Simulation summary

* monoclinic TaVSb2O10 (Cm): MACE-MPA-0 (machine-learned potential) unit cell volume 383.7 Å³, number of formula units Z 2
* NiAs-type aluminium arsenide: r2SCAN unit cell volume 72.29 Å³, number of formula units Z 2
* orthorhombic Rb2CuCl3 (Pnma): HSEsol unit cell volume (24 atoms) 667.2 Å³, volume per atom 27.80 Å³
* Ca2Pt2Ge (Fdd2): MACE-MPA-0 (machine-learned potential) unit cell volume (40 atoms) 873.0 Å³
* cubic trigermanium tetranitride (Ge3N4) (I-43d): LDA unit cell volume 312.6 Å³, number of formula units Z 4, volume per atom 11.17 Å³
* CuGa2Si4O12 (P21): r²SCAN+U+rVV10 unit cell volume (38 atoms) 438.1 Å³
* trigonal IrRh (P-3m1): PBEsol unit cell volume 111.2 Å³, number of formula units Z 4
* orthorhombic ReNi2Ir (Pmmn): r2SCAN unit cell volume 99.52 Å³, number of atoms in the cell 8
* orthorhombic Ti2Mo3Si3 (Ibam): r2SCAN unit cell volume 464.0 Å³, number of atoms in the cell 32
* monoclinic HfZrCoP (P21/m): PBE unit cell volume (Z = 2) 131.4 Å³
* monoclinic YScN2 (C2/m): revPBE unit cell volume (Z = 4) 214.3 Å³, volume per atom 13.39 Å³
* Co2WSiGe (Cmcm): BEEF-vdW unit cell volume 261.4 Å³, number of atoms in the cell 20
* TaReS2Se2 (P-6m2): PBE+D3(BJ) unit cell volume 112.0 Å³, number of formula units Z 1
* tetragonal Rb3O4F (I4/mmm): SevenNet-0 (machine-learned potential) unit cell volume (16 atoms) 348.2 Å³
* rutile vanadium(IV) oxide: PBE unit cell volume (Z = 2) 59.27 Å³
* monoclinic Rb2MgSiS4 (C2): r2SCAN unit cell volume (Z = 2) 464.5 Å³